compound & symmetry & method & result \\
\hline
GePtF$_6$ & R$\bar{3}$m & SevenNet-0 (machine-learned potential) & unit cell volume (hexagonal axes) 418.4 Å³; number of atoms in the cell 24 \\
La$_6$Sb$_2$AsTe$_3$ & C2/m & DFT-LDA & unit cell volume 762.5 Å³; number of formula units Z 2 \\
LiBaGaF6 & P312 & PET-MAD-S 1.6 (machine-learned potential) & unit cell volume (Z = 1) 130.8 Å³ \\
CsKAgAs & Ama2 & GGA-PBEsol & unit cell volume (16 atoms) 519.1 Å³; volume per atom 32.45 Å³ \\